First-principles data

1. BaCu2Bi4 (Cmmm): rev-vdW-DF2 (remark: doubtful) density of states within about 0.2 eV of the Fermi level 0.478 states/eV per atom
2. CdZnS2 (Cm): r2SCAN meta-GGA (remark: signs depend on the cell's orientation) piezoelectric strain coefficient (d11) 3.9 pC/N, piezoelectric strain coefficient (d12) -1.1 pC/N, piezoelectric strain coefficient (d13) -2.5 pC/N, piezoelectric strain coefficient (d15) 2.5 pC/N, piezoelectric strain coefficient (d24) -7.2 pC/N, piezoelectric strain coefficient (d26) -2.2 pC/N
3. tungsten aluminium boride MAB phase, electron carriers: r2SCAN + SOC (remark: The undoped crystal's own electrons and holes change the coefficient by 10 μV/K or more up to 10²¹ per cm³ at 300 K, up to 10²¹ at 600 K and up to 10²¹ at 900 K, and the second set's often at heavier doping and lower temperature too. Those values hang on the overlap, and on giving electrons and holes the same relaxation time. r2SCAN can close a real gap. HSE06 gives these bands no gap) highest power factor over relaxation time (300 K) 6.2 ×10¹⁰ W/(m K² s), highest power factor over relaxation time (600 K) 14 ×10¹⁰ W/(m K² s), highest power factor over relaxation time (900 K) 16 ×10¹⁰ W/(m K² s)
4. tetragonal lithia (P4_2/mnm), electron carriers: HSE06 + SOC Seebeck coefficient at 300 K (doping 1e+18 per cm³) -483 μV/K, Seebeck coefficient at 300 K (doping 1e+19 per cm³) -289 μV/K, Seebeck coefficient at 300 K (doping 1e+20 per cm³) -118 μV/K, Seebeck coefficient at 300 K (doping 1e+21 per cm³) -30 μV/K
5. orthorhombic strontium zirconium oxide (Pnma), O vacancy defect (Vac_{O}), Wyckoff site 4c, atomic coordinates 0.48, 0.25, 0.57: r2SCAN with HSE06 band edges (remark: further charges may be stable) transition level above valence band (+2/+1) 3.60 eV, transition level below conduction band (+2/+1) 1.71 eV, transition level above valence band (+1/0) 4.55 eV, transition level below conduction band (+1/0) 0.76 eV
6. HfB12 (110)/Y3TaO7 (100), fit 2: r2SCAN+rVV10 shortest distance across 1.39 Å, interface dipole 3.07 eV
7. tetragonal MnFe5(201) surface (P4/mmm): r2SCAN meta-GGA surface energy 2.33 J/m²
8. monoclinic GaMoO2(100) surface (P2/c): r2SCAN meta-GGA adsorption energy of F by r2SCAN -1.16 eV
9. cubic ScNi4Rh (F-43m): r2SCAN meta-GGA formation energy -0.31 eV per atom
10. monoclinic Ca2Rh2Ag (C2/m): rev-vdW-DF2 density of states within about 0.4 eV of the Fermi level 0.712 states/eV per atom
11. trigonal K3CaMn2Cl9 (P-3m1): HSE06 hybrid DFT sizes of the largest moments within atomic spheres (Mn) 4.45 μB
12. m-zirconium oxide, O–Nb defect pair (O_{i}–Nb_{Zr}): r2SCAN meta-GGA (remark: Nb_Zr–O_i(+1) is lower with its parts further apart) transition level above valence band (+2/+1) 0.33 eV, transition level above valence band (+1/-1) 1.34 eV